* Ba3Au4 [Immm]: r2SCAN unit cell volume (14 atoms) 445.3 Å³, volume per atom 31.81 Å³
* In₂Ti₂ZnZr [#139]: r2SCAN volume of the unit cell (Z = 4) 449.4 Å³
* CaIrO₆Sn [#163]: r2SCAN unit cell volume 239.2 Å³, number of formula units Z 2, volume per atom 13.29 Å³
* strontium orthoplumbate [#64]: TM cell volume (Z = 4) 456.1 Å³
* Al₃As₃Ga₂P₂ [#160]: PBEsol unit cell volume (hexagonal axes) 653.9 Å³, number of formula units Z 3, volume per atom 21.80 Å³
* FHf₂K₂P₃ [#166]: r2SCAN unit cell volume (hexagonal axes, 24 atoms) 509.3 Å³
* BCuHg₂Se₄ [#5]: PBEsol unit cell volume 351.0 Å³, number of atoms in the cell 16
* LaAuO2 [R-3m]: LDA volume of the conventional unit cell (hexagonal axes) 223.0 Å³, number of atoms in the cell 12
* Ag₂Al₂Cu [#12]: SOGGA cell volume 147.5 Å³, number of atoms in the cell 10
* CuAuSn [F-43m]: LDA unit cell volume 216.3 Å³, number of atoms in the cell 12
* AlV [#65]: PBEsol unit cell volume (4 atoms) 55.37 Å³
* trinickel phosphide [#82]: r2SCAN unit-cell volume 339.8 Å³, number of atoms in the cell 32, volume per atom 10.62 Å³
* Ca₃CuN₂O [#123]: r2SCAN conventional cell volume 104.0 Å³, number of atoms in the cell 7
* CaHf8Zr12Nb6N27 [Fm-3m]: PBEsol unit cell volume 2467 Å³, number of formula units Z 4
* AlCd₂LiTe₄ [#31]: HSE06+D3 unit cell volume (16 atoms) 490.6 Å³
* germanium [#96]: PBEsol unit-cell volume (12 atoms) 245.2 Å³
* SrCaMoTe4 [Pbam]: r2SCAN unit cell volume 911.1 Å³, number of formula units Z 4
* Se₄Sn₃ [#12]: PBEsol cell volume V 382.3 Å³, number of formula units Z 2, volume per atom 27.31 Å³
* bismuth thioiodide [#156]: r2SCAN+D4 unit-cell volume (Z = 1) 99.48 Å³
* calcium monoselenide [#194]: r2SCAN unit cell volume (4 atoms) 127.5 Å³
* C₂NbSi [#186]: r2SCAN unit cell volume 98.44 Å³, number of formula units Z 2
* AsIn₃P₂ [#12]: GFN1-xTB (tight binding) volume of the conventional unit cell (24 atoms) 670.0 Å³
* Co₅NiRu [#160]: PBEsol unit cell volume (hexagonal axes, Z = 3) 229.8 Å³
* NiAs-type manganese monoselenide [#194]: r2SCAN unit cell volume 79.04 Å³, number of formula units Z 2
* Mg3Na2P2S [P4/mmm]: SevenNet-0 (machine-learned potential) conventional cell volume 154.2 Å³, number of atoms in the cell 8
* MgAgCu2 [I-4m2]: r2SCAN volume of the conventional unit cell (Z = 2) 115.8 Å³
* Np₂Pt₃Si₄ [#63]: r2SCAN cell volume V (36 atoms) 649.8 Å³
* WRu2 [P-3m1]: PBE unit cell volume (Z = 1) 44.74 Å³
* chromium(III) tantalate [#109]: MACE-MPA-0 (machine-learned potential) unit cell volume 270.4 Å³, number of atoms in the cell 24
* Be2SnAs6 [C2/m]: r2SCAN conventional cell volume 797.8 Å³, number of formula units Z 4
* AgLiP₂Se₆ [#5]: PBEsol unit cell volume 449.3 Å³, number of formula units Z 2
* CdGa₂HfO₆ [#164]: PBE+D3(BJ) unit cell volume (10 atoms) 119.4 Å³